Simulation summary

* BaZn9Al4 (I4/mcm, No. 140): r2SCAN states at the Fermi level per eV per atom of its element (Ba 5d) 0.36, states at the Fermi level per eV per atom of its element (Zn 3d) 0.011, states at the Fermi level per eV per atom of its element (Al 3p) 0.26
* ZrSiPo (P4/nmm, No. 129): HSE06 density 7.43 g/cm³, energy above competing phases 0 meV/atom